According to PET-OMat-S (machine-learned potential), Cu3AsTe4 (space group I-42m) has a G_Hill of 15.53 GPa, a Young's modulus (Voigt–Reuss–Hill average) of 42.41 GPa, a C11 of 68.34 GPa, a C12 of 46.51 GPa, a C13 of 45.17 GPa and a C33 of 63.35 GPa.
At the DFT (PBEsol) level, LuHOSe (space group P2_1/m, #11) shows a G_Hill of 28.81 GPa, a Young's modulus (Voigt–Reuss–Hill average) of 76.10 GPa, a ν (Hill average) of 0.321, a polycrystalline P-wave velocity of 3.871 km s⁻¹ and an isotropic aggregate V_S of 1.988 km s⁻¹.
At the PET-OMat-S (machine-learned potential) level, Hf2InN (space group P6_3/mmc, #194) shows a G_Hill of 81.09 GPa, a Young's modulus (Voigt–Reuss–Hill average) of 203.8 GPa, a C11 of 248.6 GPa, a C12 of 79.48 GPa, a C13 of 95.99 GPa and a C33 of 218.2 GPa.
At the DFT (PBEsol) level, CsYTe2 (space group R3m) shows a G_Hill of 16.26 GPa, a Young's modulus (Voigt–Reuss–Hill average) of 41.14 GPa, a C11 of 47.08 GPa, a C12 of 18.45 GPa and a C13 of 18.37 GPa.
According to PET-MAD-S 1.6 (machine-learned potential), Pb3MgSe4 (space group R-3m) has a G_Hill of 24.26 GPa, a Young's modulus (Voigt–Reuss–Hill average) of 62.89 GPa, a C11 of 77.06 GPa, a C12 of 34.22 GPa, a C13 of 40.18 GPa and a C33 of 80.55 GPa.
According to SG4, Nb7Pt (space group P4/mmm, #123) has a G_Hill of 75.17 GPa, a Young's modulus (Voigt–Reuss–Hill average) of 200.8 GPa, a C11 of 310.2 GPa, a C12 of 146.8 GPa, a C13 of 150.0 GPa and a C33 of 320.3 GPa.
According to SevenNet-l3i5+D3(BJ) (machine-learned potential), CsAcSe2 (space group P6_3/mmc, #194) has a G_Hill of 14.23 GPa, a Young's modulus (Voigt–Reuss–Hill average) of 36.71 GPa, a C11 of 46.69 GPa, a C12 of 21.10 GPa, a C13 of 20.33 GPa and a C33 of 45.57 GPa.
According to PET-OMat-S (machine-learned potential), Ca2Pd2Ru2Si3Ge (space group C2, #5) has a G_Hill of 62.58 GPa, a Young's modulus (Voigt–Reuss–Hill average) of 157.7 GPa, a maximum zone-centre phonon frequency ω_max of the modelled cell of 369.6 1/cm, a CaPdRuGe2–CaPdRuSi2 mixing energy (I-4m2 endmembers as reference) of 0.264 meV atom⁻¹, a ν (Hill average) of 0.260 and a polycrystalline P-wave velocity of 5.589 km s⁻¹.
According to PET-OMat-S (machine-learned potential), rock-salt YTe has a G_Hill of 15.72 GPa, a Young's modulus (Voigt–Reuss–Hill average) of 43.37 GPa, a C11 of 144.7 GPa, a C12 of 17.71 GPa, a C44 of 2.72 GPa and a ν (Hill average) of 0.380.
At the EAM (force field) level, MoAl2Cu3 (space group C2, #5) (remark: doubtful: it relaxed to a cell whose proportions differ from the given one's by over 8%) shows a G_Hill of 25.22 GPa, a Young's modulus (Voigt–Reuss–Hill average) of 68.99 GPa, a maximum zone-centre phonon frequency ω_max of the modelled cell of 282.0 1/cm, a MoAl5–MoCu5 mixing energy (R32 endmembers as reference) of -132.1 meV atom⁻¹, a ν (Hill average) of 0.368 and a polycrystalline P-wave velocity of 4.324 km s⁻¹.
According to PET-OMAD-S (machine-learned potential), In6PSb5 (space group Pmm2) has a G_Hill of 20.00 GPa, a Young's modulus (Voigt–Reuss–Hill average) of 52.04 GPa, a ν (Hill average) of 0.301, a Vickers hardness (empirical model) of 3.020 GPa, a polycrystalline P-wave velocity of 3.544 km s⁻¹ and an isotropic aggregate V_S of 1.890 km s⁻¹.
According to SevenNet-0 (machine-learned potential), Zr3N (space group P6_322, #182) (at the lattice parameters of Zr3O) has a G_Hill of 41.43 GPa, a Young's modulus (Voigt–Reuss–Hill average) of 113.2 GPa, a C11 of 194.4 GPa, a C12 of 110.0 GPa, a C13 of 117.5 GPa and a C33 of 189.8 GPa.